formula & symmetry & method & result \\
\hline
YRh5 & P6/mmm & DFT-r2SCAN & conventional cell volume 99.84 Å³; number of formula units Z 1 \\
tetragonal Cu$_{4}$GePb$_{3}$ & I4/mmm & DFT-r2SCAN & conventional cell volume (Z = 4) 625.0 Å³ \\
rhombohedral GeSc$_{2}$Se$_{6}$Si & R3 & MACE-MPA-0+D3(BJ) (machine-learned potential) & conventional cell volume (hexagonal axes) 705.9 Å³; number of atoms in the cell 30; volume per atom 23.53 Å³ \\
orthorhombic CaCl$_{4}$Sr & Cmmm & DFT-r2SCAN & conventional cell volume 372.1 Å³; number of formula units Z 2 \\
cubic Al$_{2}$Mg & Fd$\bar{3}$m & DFT-PBE & conventional cell volume (Z = 8) 454.9 Å³ \\
tetragonal O$_{6}$Pb$_{2}$TiZr & P4/mmm & DFT-r2SCAN & conventional cell volume 132.0 Å³; number of atoms in the cell 10; volume per atom 13.20 Å³ \\
trigonal Pd$_{3}$S$_{8}$Ta$_{2}$ & P$\bar{3}$m1 & PET-OMat-S+D3(BJ) (machine-learned potential) & conventional cell volume (Z = 1) 299.5 Å³; volume per atom 23.04 Å³ \\
tetragonal AgFe & P4/mmm & DFT-PBEsol & conventional cell volume (2 atoms) 28.39 Å³ \\
hexagonal BS & P6$_{3}$mc & BEEF-vdW & conventional cell volume 47.66 Å³; number of formula units Z 2 \\
monoclinic C$_{6}$F$_{4}$I$_{2}$ & P2$_{1}$/c & r²SCAN+D3(BJ) & conventional cell volume (24 atoms) 423.0 Å³ \\
monoclinic HgK$_{2}$S$_{4}$Sn & C2 & DFT-PBEsol & conventional cell volume (16 atoms) 440.8 Å³; volume per atom 27.55 Å³ \\
MoO2F2 & Fmm2 & r²SCAN+rVV10 & conventional cell volume 252.0 Å³; number of formula units Z 4 \\
hexagonal BaCd$_{2}$Rh$_{3}$ & P6/mmm & DFT-r2SCAN & conventional cell volume 123.0 Å³; number of formula units Z 1 \\
orthorhombic Al$_{3}$In$_{3}$Mg$_{2}$ & C222 & DFT-r2SCAN & conventional cell volume 331.3 Å³; number of formula units Z 2 \\
LiMg4ReC4 & Pmmn & r²SCANh & conventional cell volume 266.0 Å³; number of formula units Z 2 \\
trigonal Ge$_{5}$Si$_{7}$ & P3m1 & GFN1-xTB (tight binding) & conventional cell volume (12 atoms) 274.6 Å³ \\